Calculated properties

orthorhombic LiTaO3 (lithium tantalate) [Cmcm, no. 63]
functional: PBE
conventional cell volume (20 atoms): 288.3 Å³

orthorhombic TaMo [Cmmm, no. 65]
functional: PBEsol
volume of the unit cell: 65.46 Å³
number of atoms in the cell: 4

Th3P4-type U3As4 [I-43d, no. 220]
functional: r²SCAN
cell volume: 637.8 Å³
number of formula units Z: 4

trigonal AuSnAs [P3m1, no. 156]
functional: LDA
unit-cell volume (3 atoms): 62.76 Å³

trigonal BiS (bismuth monosulfide) [P-3m1, no. 164]
functional: r2SCAN+rVV10
volume of the conventional unit cell: 331.3 Å³
number of formula units Z: 6
volume per atom: 27.61 Å³

rhombohedral Tl2CaMnI6 [R3, no. 146]
functional: r2SCAN+U+rVV10
unit cell volume (hexagonal axes): 1182 Å³
number of formula units Z: 3

tetragonal Sc3Pd2Ru [P4/mmm, no. 123]
functional: PBEsol
conventional cell volume (Z = 1): 101.1 Å³

tetragonal BaCo2Ga2 [I4/mmm, no. 139]
functional: PET-OMat-S (machine-learned potential)
unit cell volume (10 atoms): 206.0 Å³

tetragonal CuAu5Si [P4/mmm, no. 123]
functional: r²SCAN
unit cell volume: 117.8 Å³
number of formula units Z: 1

monoclinic aluminum niobate
functional: PET-OMat-S (machine-learned potential)
conventional cell volume: 293.3 Å³
number of formula units Z: 4

orthorhombic Ni3PdO4 [Fmmm, no. 69]
functional: PBEsol
cell volume (Z = 4): 328.5 Å³

orthorhombic Ag5PS4Cl2 [Amm2, no. 38]
functional: PBEsol
cell volume V (24 atoms): 492.4 Å³
volume per atom: 20.52 Å³

C14 NbMn2
functional: PET-OMATPES (a learned potential that was trained on r2SCAN), at its own relaxed structure and not DFT's
conventional cell volume (Z = 4): 178.1 Å³
volume per atom: 14.84 Å³

monoclinic MnMoO(PO4) [C2/c, no. 15]
functional: r2SCAN+U
unit-cell volume: 393.0 Å³
number of atoms in the cell: 32

Al10Si2O19 [Pm]
functional: r²SCAN
conventional cell volume: 346.6 Å³
number of atoms in the cell: 31

hexagonal Y3Ni2In4 [P-6, no. 174]
functional: r²SCAN
unit cell volume (Z = 1): 194.6 Å³

orthorhombic Zr4InC2 [Cmcm, no. 63]
functional: r²SCAN
volume of the conventional unit cell (28 atoms): 487.5 Å³

fluorite calcium fluoride
functional: r2SCAN+D4
unit cell volume: 160.0 Å³
number of formula units Z: 4

Au3Na5O4 [I4/mmm]
functional: optB88-vdW
unit-cell volume: 379.0 Å³
number of atoms in the cell: 24
volume per atom: 15.79 Å³

rhombohedral InPO3 [R3m, no. 160]
functional: rev-vdW-DF2
volume of the conventional unit cell (hexagonal axes): 178.8 Å³
number of formula units Z: 3
volume per atom: 11.92 Å³

eta-AuSn4 [Ccce]
functional: r2SCAN+SOC
volume of the unit cell: 508.2 Å³
number of formula units Z: 4

monoclinic CaBiMgTaO6 [Pc, no. 7]
functional: HSE06
cell volume: 244.2 Å³
number of atoms in the cell: 20

trigonal LiCaZnF6 [P312, no. 149]
functional: mBEEF
unit cell volume: 112.4 Å³
number of atoms in the cell: 9
volume per atom: 12.49 Å³

Ga5NAs3Sb [R3m]
functional: r²SCAN
unit cell volume (hexagonal axes, Z = 3): 647.7 Å³
volume per atom: 21.59 Å³